monoclinic CdZn2S3 (space group Cc, #9), Li dopant on a Cd site (Li_Cd) | r2SCAN with HSE06 band edges | charge-state transition level (+/-) referenced to the VBM 0.24 eV | charge-state transition level (+/-) under the CBM 2.58 eV
trigonal YSb4Te7 (space group P-3m1, #164), neutral missing Te atom (V_Te) (site 1 of 4), supercell of 36 atoms | r2SCAN+D3(BJ) | N(E) within ~0.4 eV of E_F 0.275 states/eV per atom
BaCaZnSe3 (space group Cmcm) | r2SCAN+rVV10 | m_e* along a 0.25 m0 | electron effective mass along the b axis 0.63 m0 | effective mass of electrons along the crystallographic c axis 0.83 m0
orthorhombic Na2CaMgSb2 (space group Pmc2_1, #26) | r2SCAN+rVV10 | E_above_hull 0.0 meV per atom | atomization energy per atom 2.81 eV per atom | calculated density 3.55 g/cm³ | ΔH_f (incl. SOC) -0.828 eV per atom
hexagonal LuHBr2 (space group P6_3/mmc, #194) | vdW-DF-C09 | formation enthalpy -1.84 eV per atom
Ba2Ca2SbBiSe (space group I4mm) | PET-MAD-S 1.6 (machine-learned potential) | Hill shear modulus 21.60 GPa | Young's modulus (Voigt–Reuss–Hill average) 53.69 GPa | elastic tensor component C11 88.05 GPa | elastic tensor component C12 7.02 GPa | elastic tensor component C13 10.52 GPa | elastic tensor component C33 80.80 GPa
orthorhombic CsHgPuSe3 (space group Cmcm, #63) | r2SCAN+rVV10 shifted to the HSE06 gap | theoretical absorption onset energy minus bandgap 0.13 eV | direct absorption edge (α = 10 μm⁻¹) 2.26 eV | α_dir(589 nm) 1.5 per μm | theoretical maximum power conversion efficiency of a 0.5 μm thick solar cell from direct absorption 22.6 %
monoclinic C3H3BrN2O3 (space group P2_1/m, #11), (001)-plane biaxial strain: +1% | HISS | theoretical VBM–CBM gap 4.72 eV
tetragonal PtCuAg2 (space group P4mm, #99) | DFT (r2SCAN) | single-crystal elastic constant C11 215 GPa | single-crystal elastic constant C12 92.0 GPa | single-crystal elastic constant C13 131 GPa | single-crystal elastic constant C33 161 GPa | single-crystal elastic constant C44 65.3 GPa | single-crystal elastic constant C66 40.1 GPa
orthorhombic CaFe2O3 (space group Pmmn, #59) | PBEsol+DMFT at 600 K | DMFT fractional weight of one magnetic ion species in the states at the poorer gap edge 0.00 %
CaMnSb2 (space group P4/nmm), (100) surface, ending in CaMnSb2 over CaMnSb2 | r2SCAN+rVV10 | atom-projected moment m of the Mn atoms closest to the surface 4.09 μB
TiRuRhZn (space group P4mm) | DFT (r2SCAN) | Fermi-level DOS projected onto Ti 3d orbitals (per eV per Ti atom) 0.50 | Fermi-level DOS projected onto Ru 4d orbitals (per eV per Ru atom) 0.43 | Fermi-level DOS projected onto Rh 4d orbitals (per eV per Rh atom) 0.49 | Fermi-level DOS projected onto Zn 3d orbitals (per eV per Zn atom) 0.018